Computed values

1. Zr4MoC5 in R-3m: r²SCAN D_calc 6.96 g cm⁻³, formation energy ΔE_cp relative to the most competing phases 53 meV/atom, cohesive energy 7.43 eV per atom, density of states at the Fermi level 0.24 per eV per atom
2. orthorhombic BiAgSeF2 in Cmcm, no. 63: r²SCAN D_calc 6.63 g cm⁻³
3. triclinic Cu31Ca16SrO63F in P1, no. 1: r2SCAN+U D_calc 4.97 g cm⁻³
4. tetragonal Zn2Fe8TiHf in P-4m2, no. 115, 1 + 1 superlattice: GGA-PBEsol (remark: doubtful) D_calc 9.102 g cm⁻³, nearest-neighbor distance averaged over all atoms 2.450 Å, lattice parameter along the a axis 4.698 Å, length of lattice vector c 6.645 Å, Ti–neighbour distance averaged over the 16 closest atoms 2.771 Å, Hf–neighbour distance averaged over the 16 closest atoms 2.802 Å